Simulation summary

When MgRh2 in Cm is calculated with r²SCAN, the Rh 4d PDOS per atom integrated over occupied states is 8.4 and the band center ε_4d − E_F of occupied Rh states is -2.59 eV. We ran r²SCAN on Ta5Mo4Co in P4/mmm, #123 and found that its CIELAB lightness L* is 78, its CIELAB a* is 1, its b* coordinate in CIELAB colour space is 1 and its C* is 2. When Mg14ZnCrO16 in Pmmm, #47 is calculated with r2SCAN+U, the pressure coefficient of the band gap dE_g/dP is -6.3 meV/GPa, the calculated ∂E_g/∂(ln V) is 1.05 eV, the logarithmic volume derivative of the magnetic moment is 0.05 and the bulk modulus B is 167 GPa. We ran r2SCAN with spin–orbit coupling on Sc2Co3Ir in R-3m, #166 and found that its magnetic anisotropy constant K is 4.25 MJ/m³, its magnetocrystalline energy is 0.77 meV per magnetic atom, its magnetocrystalline anisotropy field μ₀H_A is 20 T, its hardness parameter κ is 4.31, its upper limit of the energy product is 57 kJ/m³ and its magnetization due to electron spin is 0.54 T. We ran optB86b-vdW on hafnium(IV) telluride in R-3m, #166 and found that its min. optical phonon freq. at Γ (imag. as negative) is 90.54 cm⁻¹. We ran r2SCAN+rVV10 on BaSrIr(0001) surface in R-3m, #166 and found that its work function Φ is 2.2 eV. When the (100) surface of C6H5O4N3 in P-1 is calculated with r2SCAN+rVV10, the surface IP is 6.7 eV. When RbCeAgS3 in Cmcm, #63 is calculated with HSE, the calculated band gap is 1.9 eV. When CaLaRu2Si4 in Pm, #6 is calculated with r²SCAN, the N(E_F) is 0.33 per eV per atom. When Mg3PdAl3Si2 in P-62m, #189 is calculated with r²SCAN, the Pd quadrupolar coupling magnitude is 88.5 MHz, the highest-frequency Pd NQR line is 26.5 MHz, the EFG tensor eigenvalue V_zz for Al is 0.76 ×10²¹ V/m², the EFG asymmetry parameter η at the Al site is 0.29, the Al quadrupolar coupling magnitude is 2.68 MHz and the highest-frequency Al NQR line is 0.791 MHz. When zinc diarsenide in P21/c, #14 (at the r²SCAN equilibrium geometry) is calculated with HISS, the calculated band gap is 1.2 eV. In the lab, it shows a band gap of 0.9 eV (298 K). When Sr2CoO2Cl2 in I4/mmm, #139 is calculated with SevenNet-l3i5 (machine-learned potential), the min. optical phonon freq. at Γ (imag. as negative) is 75.07 cm⁻¹.